Calculated properties

Crystal & Symmetry & Case & Method & Result \\
\hline
Zr6ON6 & P3m1 & - & r²SCAN & volumetric mass density 6.83 g/cc; cohesive energy per atom 7.10 eV per atom; N(E$_F$) 0.017 per eV per atom \\
InGa5Bi6 & P3m1 & -3% biaxial strain in the (0001) plane & BEEF-vdW & mean in-plane normal stress in the tension-positive convention -2.251 GPa \\